Crystal	Symmetry	Case	Functional	Remark	E_form [eV per atom]
Sc2S2Se	R-3m	-	optB88-vdW	doubtful: it includes the strain energy of another functional's geometry	-1.99
Si2Se	Cmcm	-	optB86b-vdW	-	-0.15
VNiPt2	Pmmn	-	r2SCAN	-	-0.50
intermetallic SrMg2PtZn	I4mm	-	r2SCAN	-	-0.53
Ba3SrHf2S8	C2	-	rev-vdW-DF2	-	-2.05
GaAl2PAs2	Imm2	-	PBEsol	-	-0.43
Ba2MgZn	Fm-3m	-	r2SCAN	-	-0.07
W0.25Mo0.75O3	P21/c	randomly substituted solid solution	r2SCAN	-	-2.13